First-principles data

MgFe3(PO4)3 (P1) by r2SCAN+U -> average Bader volume per Mg atom 5.1 Å³, average Bader volume per Fe atom 11.6 Å³, average Bader volume per P atom 2.8 Å³, average Bader volume per O atom 17.3 Å³
Sc3NiRu2In3 (P-62m) by DFT-r2SCAN -> single-crystal elastic constant C11 162 GPa, single-crystal elastic constant C12 116 GPa, single-crystal elastic constant C13 94.2 GPa, single-crystal elastic constant C33 137 GPa, single-crystal elastic constant C44 50.6 GPa
TiZrThO<sub>6</sub> (Cm), -0.8% [100] uniaxial strain by DFT-r2SCAN (remark: doubtful) -> electron effective mass 3.79 mₑ
IrCu<sub>2</sub>O<sub>6</sub> (Pnnm) by DFT-r2SCAN -> Cu 3d projected DOS at the Fermi level (states/eV per Cu atom) 0.64, Ir 5d projected DOS at the Fermi level (states/eV per Ir atom) 0.77, O 2p projected DOS at the Fermi level (states/eV per O atom) 0.40
LaSbS (P4/nmm), (001) slab, outermost layer S, subsurface La by r2SCAN+rVV10 -> surface energy per unit area 0.80 J/m^2
film of Ge<sub>2</sub>Sb<sub>2</sub>Te<sub>5</sub>(0001) on CaMg<sub>2</sub>N<sub>2</sub>(0001) by r2SCAN+rVV10 -> separation work 0.50 J/m^2, minimum distance across the interface d<sub>min</sub> 3.03 Å, interface dipole potential step ΔV 0.82 eV
CaC2 (I4/mmm) by MS2 -> calculated E<sub>g</sub>^dir 2.93 eV
hexagonal GaInO<sub>3</sub> (P6<sub>3</sub>/mmc) by r2SCAN shifted to the HSE06 gap -> direct optical absorption onset E<sub>onset</sub> at 1 μm⁻¹ 3.54 eV, calculated onset–gap separation (E<sub>onset</sub> − E<sub>gap</sub>) 0.26 eV, direct optical absorption onset E<sub>onset</sub> at 10 μm⁻¹ 4.55 eV, direct absorption coefficient at 589 nm 0.00 per μm, ideal solar conversion efficiency of a 0.5 micron thick PV cell without phonon-assisted absorption 0.9 %
Ga<sub>3</sub>AuBa (Cmcm) by DFT-r2SCAN -> bare conduction-electron plasma energy E<sub>p</sub> 4.94 eV, unscreened plasma energy (minimum over polarisation directions) 4.36 eV, ħω of the lowest plasmon 11.62 eV, Q<sub>LSP</sub> (−ε′/ε″) at 633 nm 0.32, solar absorptivity of the opaque material 39 %, visible light transmittance of a 10 nm film 29 %
AgNb<sub>3</sub> (Cmmm) by DFT-r2SCAN -> EFG tensor eigenvalue V<sub>zz</sub> for Ag -5.30 ×10²¹ V/m², silver electric field gradient (EFG) asymmetry parameter 0.93
Al<sub>8</sub>Au<sub>3</sub>Ca<sub>3</sub> (C2/m) by DFT-r2SCAN -> single-crystal elastic constant C11 141 GPa, single-crystal elastic constant C12 49.1 GPa, single-crystal elastic constant C13 36.0 GPa, single-crystal elastic constant C22 155 GPa, single-crystal elastic constant C23 56.7 GPa, single-crystal elastic constant C33 148 GPa
TaNbO4 (C2/m) by DFT-r2SCAN -> density-of-states mass of conduction electrons 1.5 mₑ, N<sub>c</sub> at 300 K 4.6e+19 cm^-3, energy difference between the first and second conduction bands 0.52 eV, hole effective mass m<sub>p</sub>* 2.3 mₑ, hole density-of-states effective mass 4.0 mₑ, 300 K effective density of valence-band states N<sub>V</sub> 2e+20 cm^-3